Within a hydrogen-like model (on r2SCAN+rVV10's band mass), a substitutional Na impurity at the Sc site in scandium sesquitelluride (space group Fddd, no. 70) (remark: a hydrogen-like estimate) is found to have a defect acceptor ionization energy EA − EV calculated with HSE06 of 0.01 eV and a depth of the deepest CTL from the closest band edge (HSE06 hybrid functional) of 0.03 eV.

Within r²SCAN, Hf3CoPd2Zn3 (space group P-62m, no. 189) is found to have an avg. Bader charge (Hf) of 1.46 e, an avg. Bader charge (Co) of -1.74 e, an avg. Bader charge (Pd) of -0.98 e and an avg. Bader charge (Zn) of -0.23 e.

I4/mmm Ba2ZrO4 (110) on P42/mnm MgF2 (110), coincidence cell 3 was studied in r2SCAN+rVV10 with HSE06 band edges, where its valence band discontinuity ΔEv (positive if higher in Ba2ZrO4) equals 4.46 eV and its conduction band discontinuity ΔEc (positive if higher in Ba2ZrO4) equals -0.562 eV.

CsK2Na3I6 (space group C2/m) was studied in r2SCAN+rVV10, where its calculated Eg (direct) equals 4.32 eV and its calculated fundamental gap including spin–orbit effects equals 4.00 eV.

Ag5Sb (space group Cmmm, no. 65) was studied in r²SCAN, where its optical dielectric constant (real part, 633 nm) equals -8.6 and its absorptive part ε2 of the complex permittivity for 633 nm light equals 15.

Within HSE06, the (11-20) AcGaF6 surface (space group R-3m, no. 166) (10.7 Å film) is found to have an average nearest-neighbour interatomic distance of 1.981 Å, a slab thickness between the outermost nuclei of 9.700 Å and a closest atom–atom distance of 1.870 Å.

BaAg2GeSSe3 (space group Cm, no. 8) (-0.75% uniaxial strain along [100]) was studied in HSE06, where its calculated min. direct gap equals 1.674 eV, its elastic strain energy equals 0.085 meV atom⁻¹ and its σ (uniaxial, tension positive) equals -0.171 GPa.

the (110) rubidium iron diphosphate surface (space group P21/c, no. 14) (terminated by O over half a layer of Rb2O2 and Rb, from the bulk band edges) was studied in r2SCAN+U, where its surface EA equals 4.07 eV.

Within r2SCAN+U, with HSE06's ε∞, KNa2CaFe2(PO4)3 (space group C2/c, no. 15) is found to have a static εr of 9.0.

ordered Ta0.625Nb0.375 (space group P4/mmm, no. 123) was studied in r²SCAN, where its volume equals 18.0 Å³/atom.

Within r²SCAN, ZrNb2SiC4 (space group P3m1, no. 156) is found to have a ΔEf of -0.13 eV atom⁻¹.

Within r²SCAN, Sc6BiAs2P3 (space group C2/m, no. 12) is found to have a N(EF) of 0.14 per eV per atom.

CuAl2PN4 (space group Pnma, no. 62) was studied in HSE06, where its calculated Eg (direct) equals 4.18 eV.

Within r2SCAN+rVV10, HgI2Br8 (space group C2/m, no. 12) is found to have a shortest Hg–Br distance of 2.43 Å, a shortest I–Br distance of 2.64 Å and a nearest-neighbour Br–Br distance of 2.66 Å.

CsKTcF6 (space group P-31c, no. 163) was studied in r²SCAN, where its separation of the two highest valence bands in the VBM spin channel equals 0.00 eV and its separation of the valence-band edges of the two spin channels equals 2.74 eV.

ZnSiAsP (space group I212121) was studied in r2SCAN + spin-orbit coupling, where its undoped Seebeck coefficient α at 900 K (scattering rate ∝ DOS) equals -206 μV/K.

Within r²SCAN, Ba4Nb2O9 (space group P63/m, no. 176) is found to have a vibrational Helmholtz free energy at 50 K of 52 meV atom⁻¹, a vibrational Helmholtz free energy at 100 K of 48 meV atom⁻¹, a vibrational Helmholtz free energy at 200 K of 33 meV atom⁻¹, a vibrational Helmholtz free energy at 298 K of 9 meV atom⁻¹, a vibrational Helmholtz free energy at 600 K of -103 meV atom⁻¹ and a vibrational Helmholtz free energy at 1000 K of -309 meV atom⁻¹.

LuHf3Pd4 (space group Cm, no. 8) was studied in r²SCAN, where its density of states within about 0.4 eV of the Fermi energy equals 0.621 states/eV per atom and its mixing enthalpy with respect to Cmcm LuPd and Cmcm HfPd equals 14.62 meV atom⁻¹.

Within r2SCAN with HSE06 band edges, a native F interstitial in Mg5(BO3)3F (space group Pnma, no. 62) is found to have an unpaired electron count at charge +1 of 0.00, an unpaired electron count at charge 0 of 1 and an unpaired electron count at charge -1 of 0.00.

Y4GeSe2S (space group P2/m, no. 10) was studied in r²SCAN, where its magnitude of the S quadrupole coupling constant equals 1.98 MHz and its highest zero-field quadrupole resonance frequency of the S nuclei equals 0.998 MHz.

Pnma PtSi (011) on a Pmc21 AlInN2 (110) [wurtzite (10-10)] substrate was studied in r2SCAN+rVV10 with HSE06 band edges (remark: this method failed a lab check: a barrier's change between two metals on one substrate), where its n-type Schottky barrier height equals 0.170 eV and its p-type Schottky barrier height equals 2.34 eV.

Within HSE06+BSE, BiAlO3 (space group P21/m) is found to have a 589 nm refractive index with excitonic contributions included of 2.360.

Electrons in W3Se2S4 (space group P3m1) was studied in r2SCAN + spin-orbit coupling (remark: The undoped crystal's own electrons and holes change the coefficient by 10 μV/K or more up to 10¹⁸ per cm³ at 900 K, and the second set's often at heavier doping and lower temperature too. Those values hang on the gap, and on giving electrons and holes the same relaxation time. r2SCAN usually makes a gap too narrow. HSE06 gives these bands a gap of 1.06 eV), where its 300 K Seebeck coefficient when doped to 1e+18 carriers per cubic centimeter equals -526 μV/K, its 300 K Seebeck coefficient when doped to 1e+19 carriers per cubic centimeter equals -329 μV/K, its 300 K Seebeck coefficient when doped to 1e+20 carriers per cubic centimeter equals -139 μV/K and its 300 K Seebeck coefficient when doped to 1e+21 carriers per cubic centimeter equals -52 μV/K.

Within r2SCAN+rVV10 shifted to the HSE06 gap, C18H14ClNO2 (space group P21, no. 4) is found to have a RI (long-wavelength limit) of 1.81, a high-frequency dielectric constant of 3.28, a refractive index at 589 nm of 1.88, a birefringence in the long-wavelength limit of 0.158, a birefringence value (Δn) at λ = 589 nm of 0.190 and an Abbe no. of 15.